* hcp rhenium, (0001) plane strained biaxially by +2.4%: DFT-r2SCAN density of states within about 0.2 eV of the Fermi level 0.884 states/eV per atom, mean Fermi velocity 4.539 10⁵ m/s, energy relative to the unstrained cell 36.69 meV/atom, mean in-plane stress, positive in tension 15.72 GPa
* KBa2Bi2O7 [I4mm]: DFT-r2SCAN bulk modulus 95 GPa